Computed values

| Formula | Space group | Method | States at the Fermi level [per eV per atom] |
|---|---|---|---|
| ScCoGa | C2/m | r²SCAN | 0.46 |
| Ce₂PmSm₃N₆ | C2/m | r²SCAN | 0.39 |
| Sc2Rh5Si3 | Cmc21 | r²SCAN | 0.36 |
| Y₄As₃Te | Pmmm | r²SCAN+rVV10 | 0.23 |
| FeNi₉Pt₂ | P4/mmm | r²SCAN | 0.93 |
| RuBr₃F | P2/c | r²SCAN+rVV10 | 0.35 |
| ZnGa₉Al₂ | P4/mmm | r²SCAN | 0.39 |
| VNi₂Ir₈ | C2/m | r²SCAN | 0.91 |
| Nb₂Fe₃Ir | P6₃/mmc | r²SCAN | 0.87 |
| CaGaAl | P4/nmm | r²SCAN | 0.26 |
| TeSe | Fm3̄m | r²SCAN+rVV10 | 0.52 |
| NiIr | C2/m | r²SCAN | 1.01 |